Calculated properties

formula	symmetry	functional	conventional cell volume (hexagonal axes, Z = 6) [Å³]
PbZnSeTe	#160	HSE06	813.8